First-principles data

| compound | space group | theory | result |
|---|---|---|---|
| Ni$_5$InTe | P4/mmm | r2SCAN | states at the Fermi level per eV per atom of its element (Ni 3d) 0.62; states at the Fermi level per eV per atom of its element (In 5s) 0.020; states at the Fermi level per eV per atom of its element (In 5p) 0.30; states at the Fermi level per eV per atom of its element (Te 5s) 0.056; states at the Fermi level per eV per atom of its element (Te 5p) 0.31 |
| Y$_2$Cr$_4$Ge$_3$C$_3$ | C2/c | r2SCAN | states at the Fermi level per eV per atom of its element (Y 4d) 0.17; states at the Fermi level per eV per atom of its element (Cr 3d) 0.29; states at the Fermi level per eV per atom of its element (Ge 4s) 0.026; states at the Fermi level per eV per atom of its element (Ge 4p) 0.15; states at the Fermi level per eV per atom of its element (C 2p) 0.046 |